First-principles data

At the DFT-r2SCAN level, Gd6CoTe2 in P-62m shows a density of 8.45 g/cm³, an energy above competing phases of 29 meV/atom, a cohesive energy of 4.43 eV/atom and a states at Fermi level of 0.83 per eV per atom.
According to r2SCAN+rVV10, Ca3Fe2O4Br2 in I4/mmm has a density of 4.36 g/cm³, an energy above competing phases of 55 meV/atom and a cohesive energy of 5.12 eV/atom.
At the DFT-r2SCAN level, strontium zinc niobate in P-3m1 shows a density of 5.63 g/cm³, an energy above competing phases of -6 meV/atom and a cohesive energy of 6.02 eV/atom. In the lab, it shows a density of 5.667 g/cm³ (1:2 ordered hexagonal perovskite, theoretical density from lattice parameters).
At the r2SCAN+rVV10 level, Ba2OBr2 in Ibam shows a density of 4.83 g/cm³, an energy above competing phases of -29 meV/atom and a cohesive energy of 4.80 eV/atom.
According to r2SCAN+rVV10, iron oxychloride in I4/m has a density of 3.80 g/cm³ and a cohesive energy of 4.49 eV/atom. In the lab, FeOCl (Pmmn) shows a density of 3.606 g/cm³ (single crystal, X-ray density).
According to DFT-r2SCAN, BaCd2As2 in I4/mmm has a density of 6.39 g/cm³ and a cohesive energy of 2.73 eV/atom.
At the DFT-r2SCAN level, C54 TiGe2 in Fddd shows a density of 6.75 g/cm³, an energy above competing phases of 49 meV/atom, a cohesive energy of 4.54 eV/atom and a states at Fermi level of 0.33 per eV per atom. In experiments on it, the density is 6.69 g/cm³ (TiSi2 type, X-ray).
At the r2SCAN+U level, FeInO3 in R3m shows a density of 6.14 g/cm³.
According to r2SCAN+rVV10, AgPN2 in I-4m2 has a density of 5.98 g/cm³, an energy above competing phases of 214 meV/atom and a cohesive energy of 4.18 eV/atom.
According to DFT-r2SCAN, WSi2N4 in P-6m2 has a density of 6.23 g/cm³ and a cohesive energy of 6.31 eV/atom.
At the rev-vdW-DF2 level, lead iodide in P42/nmc shows a density of 6.15 g/cm³ and an energy above competing phases of 102 meV/atom. Experiment gives PbI2 (hexagonal, P-3m1) a density of 6160 kg/m³ (298 K).
At the r2SCAN+rVV10 level, K3Ti3I14 in P-1 shows a density of 4.28 g/cm³, an energy above competing phases of 52 meV/atom and a cohesive energy of 2.96 eV/atom.